formula; symmetry; case; method; mobility of electrons in the cell [cm²/(V s)]; mobility of holes in the cell [cm²/(V s)]
CdAlSbSe; Pmn2₁; light: sun, lifetime: 1, gap: HSE06, bands: semilocal; AMSET (on r2SCAN's bands); 676.2; 138.4